Calculated properties

formula & space group & theory & remark & result \\
\hline
Ga3AlBAs5 & R3m & HISS+SOC & - & cell volume (hexagonal axes, 30 atoms) 620.6 Å³ \\
CoMgO$_{6}$Sm$_{2}$ & P2$_{1}$/c & r²SCAN+U & - & cell volume (20 atoms) 221.0 Å³; volume per atom 11.05 Å³ \\
Ni$_{2}$Sn$_{3}$ & P-3m1 & r²SCAN & - & cell volume 94.80 Å³; number of formula units Z 1; volume per atom 18.96 Å³ \\
Lu$_{2}$O$_{2}$Sb & I4/mmm & GGA-PBEsol & - & cell volume (Z = 2) 179.8 Å³; volume per atom 17.98 Å³ \\
CuAl2-type BMn$_{2}$ & - & GGA-PBEsol & - & cell volume 102.2 Å³; number of formula units Z 4 \\
C$_{2}$SiZr & Pmc2$_{1}$ & PET-MAD-S 1.6 (machine-learned potential) & - & cell volume (8 atoms) 104.3 Å³ \\
Ga2SnTe & I-42d & r²SCAN & - & cell volume (16 atoms) 479.3 Å³ \\
YPt2Al & Fm-3m & r²SCAN & - & cell volume (16 atoms) 286.4 Å³ \\
HfS$_{2}$Te$_{4}$W$_{2}$ & Pm & r²SCAN & - & cell volume 477.0 Å³; number of formula units Z 2; volume per atom 26.50 Å³ \\
Mg$_{2}$SSeTeZn & C2 & GGA-PBEsol & - & cell volume (24 atoms) 613.7 Å³ \\
Ir$_{3}$Si$_{4}$V$_{9}$ & Pmm2 & r²SCAN & - & cell volume 205.9 Å³; number of formula units Z 1; volume per atom 12.87 Å³ \\
Mo$_{3}$V & Fm-3m & MS-PBEl & - & cell volume (Z = 4) 240.1 Å³ \\
HgMg$_{3}$STe$_{3}$ & P3m1 & GGA-PBEsol & - & cell volume (8 atoms) 246.0 Å³; volume per atom 30.75 Å³ \\
Cu & Fm-3m & r²SCAN & - & cell volume 46.00 Å³; number of atoms in the cell 4 \\
C$_{4}$Ge$_{4}$PbSi$_{7}$ & P3m1 & GGA-PBEsol & - & cell volume 247.9 Å³; number of formula units Z 1; volume per atom 15.50 Å³ \\
Hg3CdS2Te2 & Cm & Stillinger-Weber (force field) & - & cell volume 464.1 Å³; number of formula units Z 2 \\
C$_{4}$K$_{9}$N$_{11}$ & P1 & r²SCAN & - & cell volume (Z = 1) 451.7 Å³ \\
Nb4BC7 & P-6m2 & r²SCAN & - & cell volume 109.0 Å³; number of atoms in the cell 12 \\
AgSbSn & F-43m & vdW-DF2 & - & cell volume 365.4 Å³; number of formula units Z 4; volume per atom 30.45 Å³ \\
BLaS$_{3}$ & P2$_{1}$/m & SevenNet-0 (machine-learned potential) & - & cell volume (Z = 2) 219.2 Å³ \\
PtAg & Pmmn & r²SCAN & doubtful & cell volume 64.78 Å³; number of formula units Z 2 \\
Na5CaO2 & R-3m & r²SCAN & - & cell volume (hexagonal axes) 584.2 Å³; number of atoms in the cell 24; volume per atom 24.34 Å³ \\
BaMnTc2O6 & R3 & r²SCAN+U & - & cell volume (hexagonal axes, 30 atoms) 367.8 Å³ \\
CSi & R-3m & GGA-PBEsol & - & cell volume (hexagonal axes, Z = 6) 131.1 Å³ \\
CoRu2Si6 & P-3m1 & GGA-PBE & - & cell volume 129.5 Å³; number of atoms in the cell 9 \\
BaO & P63/m & LDA & - & cell volume (12 atoms) 366.4 Å³ \\
La4RhAsTe2 & P2/m & r²SCAN+rVV10 & - & cell volume 248.8 Å³; number of formula units Z 1 \\
NaNbSe$_{2}$ & P6$_{3}$/mmc & LAK & - & cell volume 168.7 Å³; number of formula units Z 2; volume per atom 21.09 Å³ \\
GePtSr & P6$_{3}$/mmc & GGA-PBE & - & cell volume (Z = 2) 147.7 Å³ \\
InMg$_{2}$O$_{6}$Sb & R3 & r²SCAN & - & cell volume (hexagonal axes) 336.3 Å³; number of formula units Z 3; volume per atom 11.21 Å³ \\
BaIrAs2 & P21/m & r²SCAN & - & cell volume 194.6 Å³; number of formula units Z 2 \\
orthorhombic CuGeO$_{3}$ & - & r²SCAN+D3(BJ) & not the ground state & cell volume 117.4 Å³; number of formula units Z 2 \\